Simulation summary

crystal, space group, theory, result
Sn2RbF5, "P21/m, #11", HSE06, calculated minimum direct band gap 4.29 eV
Cs2N5(N3), Imm2, HSE06, calculated minimum direct band gap 4.63 eV; ρ 3.07 g cm⁻³; signed distance to the hull of all other phases (positive above) 60 meV atom⁻¹